[r²SCAN+U] TaTiO4 (Pc): D_calc = 7.72 g/cm^3
[r²SCAN with HSE06 band edges] Zn3MgSe4 (P-43m), lithium atom occupying a magnesium lattice site (Li_Mg) (remark: further charges may be stable): number of unpaired electrons (q = 0) = 1, number of unpaired electrons (q = -1) = 0.00
[r²SCAN+rVV10] Mo3Te2Se7Br10 (P-1): smallest selenium–selenium separation d_min = 2.31 angstrom, dNN(Mo–Se) = 2.46 angstrom, dNN(Te–Br) = 2.50 angstrom, dNN(Mo–Br) = 2.63 angstrom
[r²SCAN] manganese(II) ferrocyanide (P-31m): zz component of the C electric-field-gradient tensor in its principal axis system = -6.69 ×10²¹ V/m², ηQ(C) = 0.16, zz component of the N electric-field-gradient tensor in its principal axis system = -4.60 ×10²¹ V/m², ηQ(N) = 0.02, modulus of the nitrogen nuclear quadrupole coupling e²Qq/h = 2.27 MHz, highest-frequency N NQR line = 1.71 MHz